DFT results

Calculations on trigonal AlPSeSi in No. 156 with PBEsol on HSE06 bands + SOC yield an electron mobility at 300 K (mean over directions) of 69.71 cm²/(V s), an electron mobility at 300 K (in the basal plane) of 63.11 cm²/(V s), an electron mobility at 300 K (along c) of 82.90 cm²/(V s), a hole mobility at 300 K (mean over directions) of 116.3 cm²/(V s), a hole mobility at 300 K (in the basal plane) of 33.70 cm²/(V s) and a hole mobility at 300 K (along c) of 281.4 cm²/(V s). With PBEsol on HSE06 bands + SOC, we obtain for rhombohedral InNaO2 in No. 160 an electron mobility at 300 K (mean over directions) of 141.1 cm²/(V s), an electron mobility at 300 K (in the basal plane) of 149.2 cm²/(V s) and an electron mobility at 300 K (along c) of 124.8 cm²/(V s).